Simulation summary

formula  space group  system  functional  remark  result
Sn₄Y₃Ca₂  P2₁/c, monoclinic  -  r2SCAN  -  mean atomic volume 29.5 Å^3/atom
Ru₃HfSc₂  P4/mmm, tetragonal  -  r2SCAN  -  Sc 3d PDOS per atom integrated over occupied states 1.8; centroid of the occupied Sc 3d PDOS (E_F = 0) -1.76 eV; Hf 5d PDOS per atom integrated over occupied states 2.9; centroid of the occupied Hf 5d PDOS (E_F = 0) -2.44 eV; Ru 4d PDOS per atom integrated over occupied states 7.5; centroid of the occupied Ru 4d PDOS (E_F = 0) -1.82 eV
ZrYNO₂  I2₁2₁2₁, orthorhombic  at p = 8 GPa  HSE06  -  cell parameter a 5.594 angstrom; b lattice parameter 5.690 angstrom; c lattice constant 7.977 angstrom; density 5.916 g cm⁻³; mean distance to the closest neighbouring atom 2.116 angstrom; shortest bond length from N to its first coordination sphere 2.038 angstrom
PtPdBa₂Ge₆  Amm2, orthorhombic  -  optB86b-vdW+U+SOC  -  calculated energy band gap 0.00 eV
GaFe₂  P2₁/m, monoclinic  -  r2SCAN  -  calculated energy band gap 0.00 eV
WTe2 on Mo0.75W0.25S2  -  -  HSE06 with r2SCAN's spin-orbit shift  -  calculated bandgap of Mo₀.₇₅W₀.₂₅S₂ 2.06 eV; calculated bandgap of WTe₂ 1.14 eV
CaB₂Se₄  Cccm, orthorhombic  -  PBEsol  -  E_f -0.66 eV/atom
Ir3Al5  P2/m  -  HSE12s+SOC  -  electronic density of states near the Fermi level (within about 0.2 eV) 0.215 states/eV per atom
PtNb₄  R-3m, rhombohedral  -  LDA  -  electronic density of states near the Fermi level (within about 0.2 eV) 1.080 states/eV per atom
scheelite-type MoPbO₄  -  at a temperature of 300 K  r2SCAN  -  cubic anharmonic force as a percentage of the harmonic force at classical thermal displacements 14; Γ_4ph as a percentage of Γ_total for heat-carrying phonons 16; percentage of lattice thermal conductivity from wave-like tunnelling 24
MnBaSe₂  P2₁/c, monoclinic  at a temperature of 300 K  r2SCAN+rVV10  -  lattice thermal conductivity (k_L) 1.8 W/m-K; phonon thermal conductivity of the isotopically pure crystal 1.8 W/m-K; lattice contribution to the thermal conductivity with 100 nm grains 1.3 W/m-K; thermal diffusivity due to phonons 1.3 mm²/s; volumetric heat capacity at constant volume 1.38 MJ/(m³ K); heat-capacity-weighted mean anharmonic linewidth relative to frequency (%) 2.0
Co₈MoWNb₂  P3m1, trigonal  -  HSE06  doubtful: a missing or small moment may come from starting with too little spin, or none  mean atomic volume 11.9 Å^3/atom
KAsP₂S₆  P2₁, monoclinic  -  r2SCAN+rVV10  -  principal EFG component V_zz at the K site -0.63 ×10²¹ V/m²; EFG asymmetry parameter η at the K site 0.94; K NQCC (absolute value) 0.912 MHz; max. NQR freq. (K) 0.519 MHz; principal EFG component V_zz at the As site -13.6 ×10²¹ V/m²; EFG asymmetry parameter η at the As site 0.06
TiPb₂O₄  P4₂/mbc, tetragonal  -  r2SCAN  without LO-TO splitting  top zone-centre optical mode 656 1/cm
ZnBaF₄  Cmc2₁, orthorhombic  hole carriers  r2SCAN + SOC  -  Seebeck coefficient at 600 K and a carrier concentration of 1e+18 cm⁻³ 858 μV K⁻¹; Seebeck coefficient at 600 K and a carrier concentration of 1e+19 cm⁻³ 659 μV K⁻¹; Seebeck coefficient at 600 K and a carrier concentration of 1e+20 cm⁻³ 460 μV K⁻¹; Seebeck coefficient at 600 K and a carrier concentration of 1e+21 cm⁻³ 260 μV K⁻¹
CuAu-I ordered GaInAs₂  P-4m2, tetragonal  vacancy–Zn complex (VAs–ZnGa), ordered alloy  HSE06  -  metastable (+/2+) charge transition level above the VBM 0.33 eV; metastable (+/2+) charge transition level below the CBM 0.30 eV